Calculated properties

Task: estimate the HSE12 result for tetragonal Fe5Mn3 (I4/mmm, no. 139) (remark: doubtful: it relaxed to a cell whose proportions differ from the given one's by over 8%).
Answer: cell volume V (Z = 2) 235.6 Å³

Task: estimate the MACE-MPA-0 (machine-learned potential) result for chalcopyrite ZnGeP2 (I-42d).
Answer: cell volume V (Z = 4) 329.2 Å³

Q: What does HISS give for Ga5AlN4Sb2 (P3m1)?
A: The cell volume V is 194.4 Å³ and the number of formula units Z is 1.

Task: estimate the r2SCAN meta-GGA result for orthorhombic B3O4F (Pca2_1, no. 29).
Answer: cell volume V 263.7 Å³, number of formula units Z 4 and volume per atom 8.240 Å³

Q: What does r2SCAN+rVV10 give for trigonal AlPGeS (P3m1, no. 156)?
A: The cell volume V is 87.70 Å³ and the number of formula units Z is 1.

Task: estimate the r2SCAN meta-GGA result for monoclinic Sr5Al4 (C2/m, no. 12).
Answer: cell volume V 628.9 Å³ and number of formula units Z 2

Task: estimate the r2SCAN meta-GGA result for monoclinic Ca2HoBiMn4O12 (Pm, no. 6).
Answer: cell volume V 217.2 Å³ and number of formula units Z 1

Task: estimate the r2SCAN+rVV10 result for orthorhombic Cs2HgTiS4 (Fddd, no. 70).
Answer: cell volume V 2036 Å³ and number of formula units Z 8

Task: estimate the r2SCAN meta-GGA result for trigonal lanthanum monoxide (P-3m1, no. 164).
Answer: cell volume V (40 atoms) 708.0 Å³

Task: estimate the r2SCAN+D3(BJ)-ATM result for rhombohedral ZnAl4Sb4S (R3m, no. 160).
Answer: cell volume V (hexagonal axes, 30 atoms) 820.0 Å³

Task: estimate the r2SCAN+rVV10 result for NaLi2Sb (Fm-3m).
Answer: cell volume V 311.8 Å³ and number of formula units Z 4

Q: What does r2SCAN meta-GGA give for rhombohedral CoPt3Sb8 (R-3, no. 148)?
A: The cell volume V (hexagonal axes, Z = 3) is 799.6 Å³ and the volume per atom is 22.21 Å³.

Q: What does PET-OMat-S (machine-learned potential) give for Ga5AlN6 (C222)?
A: The cell volume V (Z = 2) is 277.5 Å³.

Q: What does r2SCAN+rVV10 give for tetragonal YNi2Al2 (I4/mmm, no. 139)?
A: The cell volume V (Z = 2) is 160.1 Å³.

Task: estimate the MACE-MPA-0 (machine-learned potential) result for cubic Ta3SiGe4 (P-43m, no. 215).
Answer: cell volume V 188.6 Å³ and number of formula units Z 1

Task: estimate the r2SCAN+rVV10 result for tetragonal Sr2ZrNbO6 (P4/mmm, no. 123).
Answer: cell volume V 136.2 Å³, number of atoms in the cell 10 and volume per atom 13.62 Å³